First-principles data

Zr8O3N (C2/m) | r2SCAN | bulk modulus: 171 GPa